HSE06+BSE predicts that monoclinic aluminium tantalate in P2/c, #13 (constrained to the AlVO<sub>4</sub> lattice) has a binding energy E<sub>b</sub> of the lowest-energy direct exciton of 0.768 eV, a photon energy of the first optically allowed exciton resonance of 5.048 eV and an index of refraction n at a wavelength of 589 nm accounting for electron-hole attraction of 2.122.
G0W0+BSE predicts that Zr3TiO8 in P-43m has a binding energy E<sub>b</sub> of the lowest-energy direct exciton of 0.572 eV, a photon energy of the first optically allowed exciton resonance of 4.840 eV and an index of refraction n at a wavelength of 589 nm accounting for electron-hole attraction of 2.333.
HSE06+BSE gives monoclinic ordered Rb<sub>0.5</sub>K<sub>0.5</sub>BiF<sub>4</sub> in C2/m, #12 a binding energy E<sub>b</sub> of the lowest-energy direct exciton of 1.523 eV, a photon energy of the first optically allowed exciton resonance of 4.631 eV and an index of refraction n at a wavelength of 589 nm accounting for electron-hole attraction of 1.784.
HSE06+BSE gives orthorhombic CsO<sub>2</sub>Cl in Cmcm, #63 ((100) biaxial strain, ε = -1.5%) a binding energy E<sub>b</sub> of the lowest-energy direct exciton of 3.267 eV.
HSE06+BSE predicts that GaSbO4 in F-43m has a binding energy E<sub>b</sub> of the lowest-energy direct exciton of 1.407 eV.
HSE06+BSE predicts that tetragonal ordered Cs<sub>0.5</sub>Rb<sub>0.5</sub>In<sub>0.5</sub>Ga<sub>0.5</sub>O<sub>2</sub> in I-4, #82 has a binding energy E<sub>b</sub> of the lowest-energy direct exciton of 0.585 eV, a photon energy of the first optically allowed exciton resonance of 3.392 eV and an index of refraction n at a wavelength of 589 nm accounting for electron-hole attraction of 1.962.
HSE06+BSE predicts that SiGeO4 in I-4 (+3.6% shear strain between [100] and [001]) has a binding energy E<sub>b</sub> of the lowest-energy direct exciton of 1.472 eV and an index of refraction n at a wavelength of 589 nm accounting for electron-hole attraction of 1.643.
HSE06+BSE predicts that monoclinic Ca<sub>2</sub>LaTaO<sub>6</sub> in C2/m, #12 (remark: doubtful) has a binding energy E<sub>b</sub> of the lowest-energy direct exciton of 0.605 eV and an index of refraction n at a wavelength of 589 nm accounting for electron-hole attraction of 2.139.